Computed values

## Mg2Al2Se5 [P-3m1]
optB86b-vdW results
unit-cell volume (9 atoms): 210.7 Å³

## MgTiZnPt [F$\bar{4}$3m, #216]
DFT-r2SCAN results
cell volume (Z = 4): 248.1 Å³

## TiTa2O7 [P21/c]
r2SCAN+rVV10 results
unit cell volume (80 atoms): 907.2 Å³

## CaMgH$_2$N$_2$ [Pnnm, #58]
DFT-r2SCAN results
cell volume (12 atoms): 113.2 Å³